Computed values

## tau-Ti2Co21B6
r2SCAN results
DOS at E_F: 0.79 per eV per atom

## AgNb3O8 (space group P21/c)
r2SCAN results
energy above the convex hull: 0.0 meV/atom
atomisation energy per atom: 6.30 eV/atom
crystallographic density D_x: 5.67 g/cm³

## tantalum pentafluoride (space group Pnma)
r²SCAN+rVV10 shifted to the HSE06 gap results
refractive index in the long-wavelength limit: 1.51
optical permittivity ε_opt: 2.28
real part of the complex refractive index at 589 nm: 1.52
Δn(λ → ∞): 0.014
birefringence value (Δn) at λ = 589 nm: 0.015
Abbe's number: 67

## MnNi6Sb (space group P-6m2)
r2SCAN results
DOS(E_F) (with SOC): 0.85 per eV per atom

## CrFe5Al2 (space group I4/mmm), +2.4% uniaxial strain along [001]
PBEsol results
strain energy per atom: 2.982 meV/atom
uniaxial tensile stress (negative in compression): 3.582 GPa

## KSbSeS (space group P-1)
r²SCAN+rVV10 results
dE_g/dP: -95.4 meV/GPa
calculated volumetric deformation potential of the energy gap: 1.74 eV
calculated dE_g^dir/d ln V: 1.89 eV
B: 18.3 GPa

## La2NCl3 (space group Ibam)
r2SCAN results
Fröhlich polaron constant α of conduction electrons: 6.53
hole Fröhlich coupling constant: 6.49
average LO phonon energy: 28 meV

## Mg2Pd5Bi (space group I4/mmm)
r2SCAN results
CIE L*: 82
CIELAB a*: -1
b*: 4
CIELAB chroma C*: 4

## BeSiSb2 (space group I-42d)
r²SCAN+rVV10 results
average vibrational frequency of the beryllium atoms: 464 cm⁻¹
average vibrational frequency of the silicon atoms: 318 cm⁻¹
average vibrational frequency of the antimony atoms: 127 cm⁻¹

## Cu2CdSiS4 (space group Pmn21), +1.5% biaxial strain in the (010) plane
PBEsol results
calculated bandgap: 0.95 eV
experiment: unstrained Cu2CdSiS4 (orthorhombic, Pmn21): band gap = 2.45 eV

## Pd3InSn (space group C2/m), (100) surface plane, 9.7 Å film
r2SCAN results
mean nearest-neighbor separation: 2.654 angstrom
slab thickness d between the centres of the outermost atoms: 8.004 angstrom
shortest interatomic distance d_min: 2.608 angstrom

## C2/c Cu6Sn5(110)/Cmcm VB(010) interface
r²SCAN+rVV10 results
work of separation W_sep: 3.76 J/m²
smallest cross-interface atomic separation: 2.19 angstrom
work function of Cu6Sn5 minus that of VB: 0.506 eV

## C16F8I2 (space group P21/c), at 2 GPa
PBEsol+D3 results
calculated bandgap: 2.04 eV

## Ni9CdIn2 (space group P-3m1)
PBEsol results
density of states N(E) averaged over approximately E_F ± 0.4 eV: 1.190 states/eV per atom
spin polarisation near the Fermi level: -35.06 %
VRH shear modulus G: 70.74 GPa
aggregate Young's modulus Y (VRH): 187.3 GPa
elastic stiffness constant C11: 296.0 GPa
elastic stiffness constant C12: 128.8 GPa

## ordered Cs0.5K1.5S (space group P-4m2)
r²SCAN+rVV10 results
electric field gradient V_zz at Cs: -2.87 ×10²¹ V/m²
EFG asymmetry (Cs): 0.00
Cs quadrupolar coupling constant C_Q (absolute value): 0.238 MHz
highest-frequency Cs NQR line: 0.051 MHz
electric field gradient V_zz at S: 1.79 ×10²¹ V/m²
EFG asymmetry (S): 0.99

## CaHfSb2 (space group R3m)
r²SCAN+rVV10 results
reflectance trough wavelength: 610 nm
reflectivity at the dip: 34 %

## orthorhombic lanthanum pentaphosphate
r²SCAN shifted to the HSE06 gap results
refractive index in the long-wavelength limit: 1.59
optical permittivity ε_opt: 2.53
real part of the complex refractive index at 589 nm: 1.60
Δn(λ → ∞): 0.021
birefringence value (Δn) at λ = 589 nm: 0.022
Abbe's number: 81

## Ti2ZnGe3 (space group Amm2), +1% biaxial strain in the (100) plane
HSE06 results
density of states N(E) averaged over approximately E_F ± 0.2 eV: 0.391 states/eV per atom
strain energy per atom: 2.065 meV/atom
average in-plane stress (tensile positive): 2.053 GPa

## Ca3MgCu3 (space group Cmcm)
r2SCAN results
mean Bader charge on calcium atoms: 1.29 e
mean Bader charge on magnesium atoms: 0.89 e
mean Bader charge on copper atoms: -1.59 e

## HfZr2 (space group Pnma)
r2SCAN results
reflectance at 450 nm: 60 %
reflectance at 550 nm: 62 %
reflectance at 633 nm: 60 %
reflectance at 650 nm: 59 %

## Cu9Ag (space group Cmmm)
r2SCAN results
DOS at E_F: 0.28 per eV per atom

## CaRh2Ga2 (space group I4/mmm)
r2SCAN results
C_abs/V of a small sphere in water (400–700 nm): 20 μm²/μm³
C_abs/V of a small sphere in water (700–1350 nm): 4.4 μm²/μm³

## La2CrO6 (space group C2/c)
r2SCAN results
crystallographic density D_x: 5.51 g/cm³
E_compound − E_competing phases: -91 meV/atom
atomisation energy per atom: 6.19 eV/atom

## Pr12Si5Se28 (space group P1), (100) surface
r²SCAN+rVV10 results
surface energy per unit area: 0.66 J/m²